SevenNet-l3i5 (machine-learned potential) predicts that YScAl4 in Pmma has a unit-cell volume of 231.8 Å³ and a number of formula units Z of 2.
rSCAN gives RbKAuBr4 in Pmmm a unit-cell volume of 251.7 Å³, a number of formula units Z of 1 and a volume per atom of 35.96 Å³.
r²SCAN predicts that LaMnOsO6 in P312 has a unit-cell volume (Z = 1) of 116.5 Å³ and a volume per atom of 12.95 Å³.
r²SCAN predicts that ScAl3O6 in R3 has a unit-cell volume (hexagonal axes) of 276.3 Å³ and a number of formula units Z of 3.
AM05 gives CsAu in Pm-3m a unit-cell volume of 73.99 Å³ and a number of atoms in the cell of 2.
GGA-PBEsol gives CaFe2S4 in I4/m a unit-cell volume (14 atoms) of 264.3 Å³.
DFT-LDA predicts that ordered HgS0.5Te0.5 in P3m1 has a unit-cell volume of 116.8 Å³ and a number of atoms in the cell of 4.
r²SCAN predicts that Sr3Cu2Si2 in C2/m has a unit-cell volume (14 atoms) of 359.9 Å³.
r2SCAN+rVV10 gives AgHg2InSe3S in Cm a unit-cell volume of 437.1 Å³, a number of atoms in the cell of 16 and a volume per atom of 27.32 Å³.
DFT-LDA gives KSe8 in I4/mmm a unit-cell volume (18 atoms) of 556.0 Å³ and a volume per atom of 30.89 Å³.
HSE predicts that CsGaH4 in F-43m has a unit-cell volume (24 atoms) of 505.6 Å³.
r2SCAN+rVV10 gives MgNiP in P4/nmm a unit-cell volume of 83.22 Å³ and a number of atoms in the cell of 6.
r²SCAN predicts that AgAlO2 in I-42d has a unit-cell volume (Z = 4) of 202.4 Å³.
r²SCAN gives VTaNbC3 in P3m1 a unit-cell volume (6 atoms) of 62.93 Å³ and a volume per atom of 10.49 Å³.
GGA-PBEsol gives SiSeS in P2/m a unit-cell volume of 110.7 Å³ and a number of atoms in the cell of 6.
r2SCAN+rVV10 predicts that CsBaP in P63/mmc has a unit-cell volume of 202.9 Å³ and a number of atoms in the cell of 6.